AgCuRhTa [#216]
functional: DFT-r2SCAN
volume: 15.1 Å³ per atom